{"compound": "Sb2OSeS", "space_group": "C2/m", "system": "electrons", "method": "r2SCAN with spin–orbit coupling", "Seebeck coefficient at 600 K and a carrier concentration of 1e+18 cm⁻³ [μV K⁻¹]": -572, "Seebeck coefficient at 600 K and a carrier concentration of 1e+19 cm⁻³ [μV K⁻¹]": -375, "Seebeck coefficient at 600 K and a carrier concentration of 1e+20 cm⁻³ [μV K⁻¹]": -189, "Seebeck coefficient at 600 K and a carrier concentration of 1e+21 cm⁻³ [μV K⁻¹]": -38}
{"compound": "Ca2NiPt2", "space_group": "Immm, No. 71", "method": "r2SCAN", "ρ(300 K) [uOhm cm]": 14.0}
{"compound": "Ga2AlP2As", "space_group": "P-3m1, No. 164", "system": "under 3 GPa pressure", "method": "PBEsol", "remark": "without LO-TO splitting", "highest Γ-point phonon frequency [cm⁻¹]": 291}
{"compound": "KH2SeI", "space_group": "Pmma, No. 51", "method": "r2SCAN+rVV10", "electron effective mass parallel to the layers [m₀]": 0.45, "conduction-band density-of-states effective mass [m₀]": 0.40, "NC (300 K) [cm^-3]": 6.3e+18, "E_CB2 − E_CB1 [eV]": 0.71, "hole effective mass [m₀]": 1.2, "in-plane mh* [m₀]": 2.2}
{"compound": "Ca2InSbN", "space_group": "P4/mmm, No. 123", "method": "r2SCAN", "average partial charge on calcium by Bader partitioning [e]": 1.42, "average partial charge on indium by Bader partitioning [e]": 0.54, "average partial charge on antimony by Bader partitioning [e]": -1.66, "average partial charge on nitrogen by Bader partitioning [e]": -1.72}
{"compound": "Ac3V2N6", "space_group": "I4/mmm, No. 139", "method": "r2SCAN", "interband contribution to ε2 at 0.5 eV": 1.3, "interband contribution to ε2 at 0.75 eV": 2.9, "interband contribution to ε2 at 1 eV": 2.4, "interband contribution to ε2 at 1.25 eV": 2.2, "interband contribution to ε2 at 1.5 eV": 4.0, "interband contribution to ε2 at 2 eV": 7.9}
{"compound": "pyrochlore yttrium iridate", "method": "r2SCAN", "DOS at EF [per eV per atom]": 0.25}
{"compound": "CsZnUS3", "space_group": "Cmcm, No. 63", "method": "r2SCAN+rVV10", "distance to the convex hull [meV per atom]": 24, "energy of cohesion [eV/atom]": 4.44, "calculated density [g/cm³]": 5.25, "SOC-corrected formation energy [eV/atom]": -1.472}
{"compound": "Sc3Pt3Zn2", "space_group": "P6_3/mcm, No. 193", "method": "r2SCAN", "Vzz(Sc) [×10²¹ V/m²]": 2.92, "Sc-site field-gradient asymmetry parameter": 0.43, "magnitude of CQ(Sc) [MHz]": 15.5, "highest pure quadrupole resonance frequency of scandium [MHz]": 3.26, "Vzz(Zn) [×10²¹ V/m²]": 0.00}
{"compound": "Ir3Zn5", "space_group": "I4/mmm, No. 139", "method": "r2SCAN", "real permittivity ε′ at 633 nm": -7.5, "ε2 at 633 nm": 19}
{"compound": "Bi3Se3S", "space_group": "P2_1/m, No. 11", "method": "r2SCAN+rVV10", "DOS at EF [per eV per atom]": 0.37}
{"compound": "Rh2CuSn", "space_group": "P4/mmm, No. 123", "method": "r2SCAN", "ΔHf [eV/atom]": -0.27}
{"compound": "Hf6PdSb2", "space_group": "P-62m, No. 189", "method": "r2SCAN", "magnitude of CQ(Sb) [MHz]": 9.54, "highest pure quadrupole resonance frequency of antimony [MHz]": 2.86}
{"compound": "Pd9Ga2Bi", "space_group": "P4/mmm, No. 123", "method": "r2SCAN", "number of electrons in occupied 4d states per Pd atom": 9.3, "palladium 4d band centre (filled states only, Fermi level at zero) [eV]": -2.66, "number of electrons in occupied 4s states per Ga atom": 1.2, "gallium 4s band centre (filled states only, Fermi level at zero) [eV]": -6.33, "number of electrons in occupied 4p states per Ga atom": 1.9, "gallium 4p band centre (filled states only, Fermi level at zero) [eV]": -3.79}
{"compound": "Sc2Rh", "space_group": "I4/mcm, No. 140", "method": "r2SCAN", "remark": "the magnetic order is undecided", "magnetization M [μB/atom]": 0.08}
{"compound": "Y4MnTe7", "space_group": "Cm, No. 8", "method": "r2SCAN", "largest site-resolved magnetic moment [μ_B]": 4.46, "saturation magnetisation μ_0M_s [T]": 0.00, "E(lowest non-FM order) − E(FM) [meV per magnetic atom]": -3}